## Hf2NbPt (Fm-3m)
PBEsol results
unit cell volume: 286.2 Å³
number of formula units Z: 4